DFT results

| compound | space group | case | method | remark | result | observed |
|---|---|---|---|---|---|---|
| TlHClF | Ima2 | - | r²SCAN | - | ρ_calc 5.15 g/cm^3; energy relative to competing phases 17 meV atom⁻¹; E_coh 3.04 eV/atom | - |
| silver tetrachloroaurate | I4/mcm | - | PBE | - | ρ_calc 4.99 g/cm^3; energy relative to competing phases 61 meV atom⁻¹; E_coh 2.24 eV/atom | - |
| La2BeO4 | Pnma | - | r²SCAN | - | ρ_calc 5.55 g/cm^3; energy relative to competing phases 127 meV atom⁻¹; E_coh 6.64 eV/atom | - |
| Lu2ZnGeO6 | P2_1/c | - | r²SCAN | - | ΔH_f -2.8 eV/atom | - |
| Cs2NaUBr6 | Fm-3m | - | r2SCAN+rVV10 | - | ρ_calc 4.49 g/cm^3; E_coh 3.67 eV/atom | - |
| CaGeTe2 | Pm | - | HSE06 | - | theoretical energy band gap 1.3 eV | - |
| calcium fluoride | Fm-3m | - | HSE06 | - | net spin moment 0.0 μB/atom | - |
| GaBP2 | P-4m2 | P = 4.5 GPa | PBEsol | without LO-TO splitting | highest-frequency Γ mode without LO–TO splitting 698 cm⁻¹ | - |
| CoIr2(0001) slab | P-3m1 | 19.1 Å thick film | RPBE | - | work function φ 5.2 eV | - |
| Ba2AgSb | Fm-3m | - | HSE06 | - | theoretical energy band gap 0.5 eV | - |
| silica(1 1 0) slab | C222_1 | 13.1 Å thick film | r²SCAN | - | surface electron affinity χ 4.5 eV | SiO2 (phase not stated): surface electron affinity 0.9 eV |
| LaMn2TeO6 | P1 | - | r²SCAN | - | ρ_calc 5.90 g/cm^3; energy relative to competing phases 172 meV atom⁻¹; E_coh 5.11 eV/atom | - |
| Ir2BeAl | Fm-3m | - | r²SCAN | - | net spin moment 0.0 μB/atom | - |
| Sr3Hf2SnO9 | P4/mmm | - | HSE06@PBE | - | theoretical smallest valence-to-conduction band gap at the same k-point 4.710 eV | - |
| WMoReS6 | Cm | sheet, number of layers: 1 | r2SCAN+D3(BJ) | - | energy of cleavage 0.5 J/m^2 | - |
| NiPdSi | P4/nmm | treated as non-magnetic | r²SCAN | - | rigidity modulus 76 GPa; elastic modulus (E) 204 GPa | - |